Tl2SiTe2Se (P21/c), temperature: 600, bands: hse06, carriers: electrons, doping: 19 by AMSET without the carriers' screening of phonons (r2SCAN's bands fitted to HSE06's, with spin-orbit coupling) -> mobility of electrons at 600 K by AMSET 13 cm²/(V s), mobility of electrons at 600 K by AMSET along the second-best axis 8 cm²/(V s), share of polar phonons in the pure crystal's scattering of electrons at 600 K 95 %, rate at which polar phonons scatter electrons in the pure crystal at 600 K 210.1 per ps, mobility with 10¹⁹ electrons per cm³ at 600 K by AMSET 12 cm²/(V s), conductivity with 10¹⁹ electrons per cm³ at 600 K by AMSET 20 S/cm
Cu2CdSiSe3S (Cm) by AMSET without the carriers' screening of phonons (r2SCAN's bands fitted to HSE06's, with spin-orbit coupling) -> mobility of electrons at 600 K by AMSET 151 cm²/(V s), peak power factor with electrons at 600 K by AMSET 5.6 μW/(cm K²), Seebeck coefficient with 10¹⁹ electrons per cm³ at 600 K by AMSET -174 μV/K, peak figure of merit with electrons at 600 K for an assumed lattice 0.27, mobility of electrons at 600 K by AMSET along the second-best axis 155 cm²/(V s), rate at which polar phonons scatter electrons in the pure crystal at 600 K 60.4 per ps